DFT results

When SrSi(PO4)2 (space group P-3) is calculated with r2SCAN meta-GGA, the volume of the conventional unit cell is 136.4 Å³ and the number of atoms in the cell is 12. We ran DFT (PBEsol) on Cl6CsRbS (space group P4/nmm) and found that its conventional cell volume is 500.1 Å³ and its number of atoms in the cell is 18. We ran r2SCAN meta-GGA on Ca2FN (space group Fd-3m) and found that its cell volume is 979.2 Å³ and its number of formula units Z is 16. We ran r2SCAN+D4 on Al2CGa (space group P6_3/mmc) and found that its cell volume V (8 atoms) is 105.2 Å³ and its volume per atom is 13.15 Å³.